First-principles data

SmRh2 in Fd-3m was studied in r2SCAN, where its volume of the conventional unit cell (Z = 8) equals 431.0 Å³. Within revPBE, Ga3PSb2 in I-4m2 is found to have a unit cell volume of 334.5 Å³ and a number of formula units Z of 2. CoNiCu₂ in R3̄m, rhombohedral was studied in MACE-MPA-0 (machine-learned potential), where its volume of the conventional unit cell (hexagonal axes, 12 atoms) equals 136.4 Å³. TiAl in C2/m was studied in PET-MAD-S 1.6 (machine-learned potential), where its conventional cell volume (Z = 4) equals 129.6 Å³ and its volume per atom equals 16.20 Å³. Within PET-OMat-S (machine-learned potential), TaNb5N3 in Cm is found to have a cell volume of 247.3 Å³ and a number of formula units Z of 2. YFeSi₂ in P2₁/m, monoclinic was studied in r2SCAN, where its cell volume (Z = 2) equals 130.2 Å³ and its volume per atom equals 16.28 Å³. Within r2SCAN, Cu₂ZnSiS₃Se in Cm, monoclinic is found to have a unit-cell volume (16 atoms) of 298.3 Å³. LiBaBi in P6̄m2, hexagonal was studied in r2SCAN, where its cell volume V (Z = 1) equals 101.4 Å³. Within MACE-MPA-0+D3(BJ) (machine-learned potential), AgAlSnTe3S in P1 is found to have a unit cell volume (7 atoms) of 210.2 Å³. Within PBEsol, Nb₂AlN in P6₃/mmc, hexagonal is found to have a cell volume (Z = 2) of 109.8 Å³. GeSiCSn in Cm was studied in PET-MAD-S 1.6 (machine-learned potential), where its cell volume V equals 292.4 Å³ and its number of formula units Z equals 4. Within RPBE+U, PrNi₂Si₂ in I4/mmm, tetragonal (remark: doubtful: the cell isn't fully relaxed) is found to have a unit cell volume (Z = 2) of 156.5 Å³ and a volume per atom of 15.65 Å³. Li₂AuPtCd₄ in R3m, rhombohedral was studied in rSCAN, where its conventional cell volume (hexagonal axes, 24 atoms) equals 428.4 Å³. Within r2SCAN, CaMg₁₅Ge₁₆AsN₃₁ in P1, triclinic is found to have a cell volume of 777.0 Å³ and a number of formula units Z of 1. CaCuSb in P6₃/mmc, hexagonal was studied in r2SCAN, where its unit cell volume equals 140.7 Å³ and its number of formula units Z equals 2. ZnWN2 in R3m was studied in r2SCAN, where its unit cell volume (hexagonal axes) equals 126.7 Å³ and its number of formula units Z equals 3. ZrHf₄Co in P4/mmm, tetragonal was studied in PBEsol, where its unit-cell volume equals 116.3 Å³, its number of formula units Z equals 1 and its volume per atom equals 19.38 Å³. Within r2SCAN+rVV10, Cs₃GaF₆ in C2/m, monoclinic is found to have a conventional cell volume (20 atoms) of 403.2 Å³. Within BLYP, columbite nickel niobate is found to have a cell volume V of 424.4 Å³ and a number of atoms in the cell of 36. CaAuSb in F4̄3m, cubic was studied in LDA, where its conventional cell volume (Z = 4) equals 290.9 Å³ and its volume per atom equals 24.24 Å³. Within r2SCAN, Si₅₃Se in F4̄3m, cubic is found to have a cell volume of 4372 Å³ and a number of atoms in the cell of 216. Within PET-MAD-S 1.6 (machine-learned potential), SnCu₂SbBi₂ in Cm, monoclinic is found to have a volume of the unit cell of 294.1 Å³ and a number of formula units Z of 2. Within MACE-MPA-0 (machine-learned potential), MgZnSe2 in P3m1 is found to have a volume of the conventional unit cell of 102.1 Å³, a number of formula units Z of 1 and a volume per atom of 25.53 Å³. ScNi4Zn in F-43m was studied in PBEsol, where its unit-cell volume (24 atoms) equals 295.9 Å³. Within PET-MAD-S 1.6 (machine-learned potential), PbZnSSe in P3m1, trigonal is found to have a unit cell volume (Z = 2) of 224.8 Å³. Within HSE06, RaSr₂Cd₆As₆ in P3̄1m, trigonal is found to have a cell volume V of 404.4 Å³, a number of atoms in the cell of 15 and a volume per atom of 26.96 Å³. Within r2SCAN+rVV10, Ti₄Ag₉Ga₃ in P4/mmm, tetragonal is found to have a unit cell volume of 261.3 Å³ and a number of atoms in the cell of 16. AgZnTe₂ in Cm, monoclinic was studied in PBEsol, where its volume of the conventional unit cell (8 atoms) equals 230.2 Å³ and its volume per atom equals 28.77 Å³. Within PBE, L12 TiPd₃ in Pm3̄m, cubic is found to have a volume of the unit cell of 60.38 Å³ and a number of formula units Z of 1. Within PET-MAD-S 1.6 (machine-learned potential), Rb₆IBr₅ in C2/m, monoclinic is found to have a unit cell volume (Z = 2) of 886.2 Å³. Ir₂CuNiAl₄ in C222, orthorhombic was studied in LDA, where its unit cell volume (Z = 2) equals 205.5 Å³. Within PBEsol, MoP in P63/mmc is found to have a unit-cell volume (4 atoms) of 69.20 Å³ and a volume per atom of 17.30 Å³.